| Formula | Space group | System | experiment | Method | Calculated band gap [eV] |
|---|---|---|---|---|---|
| CdI2-type HfS2 | - | - | band gap = 1.9 eV | GW (G0W0 from PBE) | 2.04 |
| tetragonal YOAt | P4/nmm | - | - | hybrid DFT (HSE06) | 3.61 |
| LiCuZn4In2Te8 | P-42m | - | - | hybrid DFT (HSE06) | 1.82 |
| orthorhombic MoRu6Al5 (001) | Immm | film thickness 19.0 Å | - | DFT (r2SCAN) | 0.00 |
| tetragonal ScTaO4 | I41/a | - | - | GW (G0W0 from r²SCAN) | 5.70 |
| HgIn4I2Br2 | C2/m | - | - | hybrid DFT (HSE06) | 0.17 |
| Ca2ZrTiGe2O10 | P-1 | - | - | DD-r²SCANH with spin-orbit coupling | 6.06 |
| Cs2TiI2Cl4 | I4/mmm | - | - | r²SCAN+rVV10 | 1.48 |
| tetragonal K2BaOsO4 | I-4m2 | - | - | DFT (r2SCAN) | 0.40 |
| tetragonal Fe6PtPdAg2 | P4mm | - | - | PBEsol+DMFT | 0.00 |
| monoclinic Ba2AcNpN4 | P2/m | - | - | hybrid DFT (HSE06) | 0.00 |
| monoclinic Na2YMoF8 | P2/m | - | - | hybrid DFT (HSE06) | 4.10 |